With r²SCAN, we obtain for Ca2InN (Cmcm) a phonon-limited resistivity at 300 K along the most conductive direction (r2SCAN, with any spin-orbit correction) of 66.51 μΩ cm.